Computed values

Q: What does r2SCAN give for lithium calcium cerium fluoride (Li2CaCeF8) (space group I-4, no. 82)?
A: The K_0 is 74 GPa.

Q: What does r2SCAN+U+rVV10 give for WTeCl9 (space group P-1, no. 2)?
A: The K_0 is 14 GPa.

Task: estimate the PET-OMat-S (machine-learned potential) result for Co3AgAu3 (space group I4mm).
Answer: K_0 136 GPa

Task: estimate the r2SCAN result for Li2NbF6 (space group P-31m).
Answer: K_0 64 GPa

Task: estimate the r2SCAN result for Mg5Ga2Bi intermetallic (space group I4/mcm, no. 140).
Answer: K_0 31 GPa

Task: estimate the PBEsol result for NaBaAs (space group P-62m).
Answer: K_0 33 GPa

Q: What does r2SCAN+rVV10 give for MoAgSbS (space group P63mc, no. 186)?
A: The K_0 is 92 GPa.

Task: estimate the r2SCAN result for CrCoRuGa intermetallic (space group F-43m, no. 216).
Answer: K_0 201 GPa

Q: What does r2SCAN+rVV10 give for Na2Sn3S4 (space group R-3m)?
A: The K_0 is 48 GPa.

Q: What does r2SCAN give for Zr3Ni4Bi4 intermetallic (space group I-42m, no. 121)?
A: The K_0 is 104 GPa.

Task: estimate the r2SCAN result for VNi2B4 (space group Immm).
Answer: K_0 282 GPa

Q: What does r2SCAN give for strontium bismuth platinum oxide (SrBiPtO6) (space group P312, no. 149)?
A: The K_0 is 93 GPa.

Q: What does r2SCAN+rVV10 give for magnesium gallium telluride (Mg3Ga2Te4) (space group I41/amd, no. 141)?
A: The K_0 is 41 GPa.

Q: What does r2SCAN give for lanthanum nickel copper phosphide (La2Ni4CuP3) (space group P-4m2, no. 115)?
A: The K_0 is 140 GPa.

Task: estimate the r2SCAN result for silver indium tin sulfide (Ag3In3SnS8) (space group R-3m, no. 166).
Answer: K_0 66 GPa

Q: What does optB88-vdW give for lead aluminum niobium oxide (Pb2AlNbO6) (space group Fm-3m, no. 225)?
A: The K_0 is 172 GPa.

Task: estimate the r2SCAN result for Mg2Au2In intermetallic (space group P4/mbm, no. 127).
Answer: K_0 79 GPa

Q: What does r2SCAN give for Ba2AlSbO6 (space group Fm-3m, no. 225)?
A: The K_0 is 166 GPa.

Q: What does r2SCAN give for Sc3PdZn2 intermetallic (space group P-3m1, no. 164)?
A: The K_0 is 94 GPa.

Q: What does PBEsol give for zirconium molybdenum nitride (ZrMoN2) (space group P-6, no. 174)?
A: The K_0 is 282 GPa.

Task: estimate the PBEsol result for SrNiAl2 intermetallic (space group R-3m, no. 166).
Answer: K_0 58 GPa

Measurements on Co(OH)2 (P-3m1) find a bulk modulus of 73.3 GPa.
Q: What does r2SCAN+U+rVV10 give for Co(OH)2 (space group C2/m)?
A: The K_0 is 68 GPa.

In the lab, LiBr (Fm-3m) shows a bulk modulus of 23 GPa (298 K).
Task: estimate the r2SCAN result for wurtzite lithium bromide.
Answer: K_0 21 GPa

Task: estimate the PET-OMat-S (machine-learned potential) result for Co4Pd intermetallic (space group Immm, no. 71).
Answer: K_0 160 GPa

Task: estimate the r2SCAN+U result for lithium cobalt orthosilicate (space group Pmn21, no. 31).
Answer: K_0 101 GPa

Q: What does SevenNet-l3i5 (machine-learned potential) give for cerium iron oxide (Ce2FeO4) (space group I4/mmm, no. 139) (remark: doubtful: it relaxed to a cell whose proportions differ from the given one's by over 8%)?
A: The K_0 is 124 GPa.

Q: What does r2SCAN give for HfNb6Mo2 intermetallic (space group C2/m, no. 12)?
A: The K_0 is 179 GPa.

Task: estimate the r2SCAN result for barium chromium tantalum sulfide (Ba4Cr2TaS9) (space group P321, no. 150).
Answer: K_0 54 GPa

Q: What does HSE06+D3(BJ) give for La4Te3SeS2 (space group Pm, no. 6)?
A: The K_0 is 34 GPa.

Q: What does SevenNet-0 (machine-learned potential) give for Co3Ga2Al intermetallic (space group I4/mmm, no. 139) (I4/mmm order with 67% unlike pairs)?
A: The K_0 is 187 GPa.

Q: What does r2SCAN give for ScNi intermetallic (space group Pm-3m, no. 221)?
A: The K_0 is 117 GPa.

Task: estimate the r2SCAN result for copper indium gallium oxide (Cu2InGaO4) (space group P-3m1, no. 164).
Answer: K_0 152 GPa